DFT results

Compound  Symmetry  Method  Result
MnPd6Sn  P4/mmm  r2SCAN  Mn-projected spin moment magnitude from a calculation with spin-orbit coupling 4.18 Bohr magnetons; spin contribution to the total magnetic moment with SOC 4.60 μB per formula unit
VFeIr6  P4/mmm  r2SCAN  Fe-projected spin moment magnitude from a calculation with spin-orbit coupling 3.28 Bohr magnetons
Ni7Ir  Fm-3m  r2SCAN  Ir-projected spin moment magnitude from a calculation with spin-orbit coupling 0.62 Bohr magnetons; spin contribution to the total magnetic moment with SOC 6.07 μB per formula unit
EuPb2P2  R-3m  r2SCAN+rVV10  Eu-projected spin moment magnitude from a calculation with spin-orbit coupling 6.72 Bohr magnetons; spin contribution to the total magnetic moment with SOC 6.95 μB per formula unit
LiTlNpCl5  C2/c  r2SCAN+rVV10  Np-projected spin moment magnitude from a calculation with spin-orbit coupling 3.55 Bohr magnetons
K3NaNp3Se8  R-3m  r2SCAN+rVV10  Np-projected spin moment magnitude from a calculation with spin-orbit coupling 2.88 Bohr magnetons; spin contribution to the total magnetic moment with SOC 2.88 μB per formula unit
Cm6HfO12  R-3  r2SCAN  magnitude of the Cm spin magnetic moment with spin-orbit coupling 5.91 Bohr magnetons; spin contribution to the total magnetic moment with SOC 38.94 μB per formula unit
K2TlNpCl6  P21/c  r2SCAN+rVV10  Np-projected spin moment magnitude from a calculation with spin-orbit coupling 3.55 Bohr magnetons; spin contribution to the total magnetic moment with SOC 3.88 μB per formula unit
Cs3PuCl7  Cm  r2SCAN+U  Pu-projected spin moment magnitude from a calculation with spin-orbit coupling 3.68 Bohr magnetons; spin contribution to the total magnetic moment with SOC 3.85 μB per formula unit
NaCd2OsO6  P21/c  r2SCAN  Os-projected spin moment magnitude from a calculation with spin-orbit coupling 0.33 Bohr magnetons
SrOsO3  Pnma  r2SCAN  Os-projected spin moment magnitude from a calculation with spin-orbit coupling 0.90 Bohr magnetons; O-projected spin moment magnitude from a calculation with spin-orbit coupling 0.15 Bohr magnetons; spin contribution to the total magnetic moment with SOC 1.83 μB per formula unit
Fr2KGdBr6  Fm-3m  r2SCAN+rVV10  Gd-projected spin moment magnitude from a calculation with spin-orbit coupling 6.93 Bohr magnetons; spin contribution to the total magnetic moment with SOC 6.97 μB per formula unit
TlNp(SO4)2  C2/m  r2SCAN  Np-projected spin moment magnitude from a calculation with spin-orbit coupling 3.40 Bohr magnetons; spin contribution to the total magnetic moment with SOC 3.89 μB per formula unit
Na4Pa3UN8  R-3m  r2SCAN  U-projected spin moment magnitude from a calculation with spin-orbit coupling 0.83 Bohr magnetons
K3Ce2PuSe6  C2/m  r2SCAN+rVV10  Ce-projected spin moment magnitude from a calculation with spin-orbit coupling 1.01 Bohr magnetons; Pu-projected spin moment magnitude from a calculation with spin-orbit coupling 4.65 Bohr magnetons; spin contribution to the total magnetic moment with SOC 6.84 μB per formula unit
Tl2Ag2PuTe4  C2/m  r2SCAN+rVV10  Pu-projected spin moment magnitude from a calculation with spin-orbit coupling 4.49 Bohr magnetons
Ti4ZnBi2  I4/mcm  r2SCAN  Ti-projected spin moment magnitude from a calculation with spin-orbit coupling 0.92 Bohr magnetons; spin contribution to the total magnetic moment with SOC 4.89 μB per formula unit
Y3C2Sb  P63/mmc  r2SCAN  C-projected spin moment magnitude from a calculation with spin-orbit coupling 0.16 Bohr magnetons; spin contribution to the total magnetic moment with SOC 0.46 μB per formula unit
TaV2Pt8  C2/m  r2SCAN  V-projected spin moment magnitude from a calculation with spin-orbit coupling 1.19 Bohr magnetons
Na2TlPuF6  R3  r2SCAN  Pu-projected spin moment magnitude from a calculation with spin-orbit coupling 4.21 Bohr magnetons; spin contribution to the total magnetic moment with SOC 4.86 μB per formula unit
WMnNi2  I4/mmm  r2SCAN  W-projected spin moment magnitude from a calculation with spin-orbit coupling 0.50 Bohr magnetons; Mn-projected spin moment magnitude from a calculation with spin-orbit coupling 2.76 Bohr magnetons; spin contribution to the total magnetic moment with SOC 2.32 μB per formula unit
Na3Sr2EuBiP2  Amm2  r2SCAN+rVV10  Eu-projected spin moment magnitude from a calculation with spin-orbit coupling 6.89 Bohr magnetons; spin contribution to the total magnetic moment with SOC 6.98 μB per formula unit
Mn2NiPt9  P4/mmm  r2SCAN  Mn-projected spin moment magnitude from a calculation with spin-orbit coupling 4.05 Bohr magnetons; Ni-projected spin moment magnitude from a calculation with spin-orbit coupling 0.90 Bohr magnetons; Pt-projected spin moment magnitude from a calculation with spin-orbit coupling 0.17 Bohr magnetons; spin contribution to the total magnetic moment with SOC 10.38 μB per formula unit
LiTl3V2Cl9  C2/m  r2SCAN+U  V-projected spin moment magnitude from a calculation with spin-orbit coupling 2.12 Bohr magnetons
half-Heusler GdNiBi  -  r2SCAN  Gd-projected spin moment magnitude from a calculation with spin-orbit coupling 7.03 Bohr magnetons
PbMgMn2F8  Cmmm  r2SCAN+U  Mn-projected spin moment magnitude from a calculation with spin-orbit coupling 4.24 Bohr magnetons
Mn2Pd7Au2  Imm2  r2SCAN  Mn-projected spin moment magnitude from a calculation with spin-orbit coupling 4.10 Bohr magnetons